Simulation summary

[r2SCAN with HSE06 band edges] Y4N2S3 in Pnnm, Mg on Y's site, site 4g at 0.21 0.44 0, in the growth that favours it most (remark: further charges may be stable): formation energy with Fermi level at valence band top (charge +2) = 0.07 eV, formation energy with Fermi level at valence band top (charge +1) = 1.04 eV, formation energy with Fermi level at valence band top (charge 0) = 2.22 eV, formation energy with Fermi level at valence band top (charge -1) = 2.97 eV
[r2SCAN with HSE06 band edges] Cu2TiTe3 in C2/m, Ti vacancy, in the growth that favours it most: formation energy with Fermi level at valence band top (charge 0) = 1.22 eV, formation energy with Fermi level at valence band top (charge -1) = 1.23 eV, formation energy with Fermi level at valence band top (charge -2) = 1.28 eV, formation energy with Fermi level at valence band top (charge -3) = 1.87 eV, formation energy with Fermi level at valence band top (charge -4) = 2.91 eV
[r2SCAN with HSE06 band edges] Ag2CdSiS4 in Pmn21, S on Cd's site, in the growth that favours it most: formation energy with Fermi level at valence band top (charge 0) = 1.42 eV, formation energy with Fermi level at valence band top (charge -1) = 2.48 eV, formation energy with Fermi level at valence band top (charge -2) = 3.83 eV
[r2SCAN with HSE06 band edges] okayamalite (Ca2SiB2O7), point defect Ge_{B}, under the most favorable growth conditions for the defect: formation energy with Fermi level at valence band top (charge +1) = -1.78 eV, formation energy with Fermi level at valence band top (charge 0) = 2.88 eV, formation energy with Fermi level at valence band top (charge -1) = 6.98 eV, formation energy with Fermi level at valence band top (charge -2) = 13.19 eV, formation energy with Fermi level at valence band top (charge -3) = 19.10 eV